With r2SCAN, we obtain for Sc4Sr3O9 (R3) (remark: without LO-TO splitting) a highest optical phonon frequency at Γ of 732 cm⁻¹. With GFN1-xTB (tight binding), we obtain for Ga4PAs2Sb (Pmm2) (remark: without LO-TO splitting) a highest optical phonon frequency at Γ of 302 cm⁻¹. With r2SCAN, we obtain for AgCd2InS4 (I-42m) (-4.5% biaxial strain in the (001) plane, other dimensions held) (remark: without LO-TO splitting) a highest optical phonon frequency at Γ of 351 cm⁻¹. With r2SCAN, we obtain for Mg2AgInSe4 (I-42m) (at 4 GPa) (remark: without LO-TO splitting) a highest optical phonon frequency at Γ of 314 cm⁻¹.